When Hg3Zn5Sn8P16 (No. 5) is calculated with DD-r²SCANH with spin-orbit coupling, the excess of the smallest direct bandgap over the fundamental bandgap at the DD-r2SCANH level is 0.00 eV.
When CaLaI5 (No. 63) is calculated with DD-r²SCANH with spin-orbit coupling, the excess of the smallest direct bandgap over the fundamental bandgap at the DD-r2SCANH level is 0.18 eV.
We ran DD-r²SCANH with spin-orbit coupling on zinc-blende InP (F-43m) and found that its excess of the smallest direct bandgap over the fundamental bandgap at the DD-r2SCANH level is 0.00 eV.
When rosiaite (lead metaantimonate) is calculated with DD-r²SCANH with spin-orbit coupling, the excess of the smallest direct bandgap over the fundamental bandgap at the DD-r2SCANH level is 0.40 eV.
We ran DD-r²SCANH with spin-orbit coupling on Mg2NbN3 (No. 12) and found that its excess of the smallest direct bandgap over the fundamental bandgap at the DD-r2SCANH level is 0.41 eV.
When NaSbP2S6 (No. 4) is calculated with DD-r²SCANH with spin-orbit coupling, the excess of the smallest direct bandgap over the fundamental bandgap at the DD-r2SCANH level is 0.10 eV.
When CuBS2 (No. 26) is calculated with DD-r²SCANH with spin-orbit coupling, the excess of the smallest direct bandgap over the fundamental bandgap at the DD-r2SCANH level is 0.17 eV.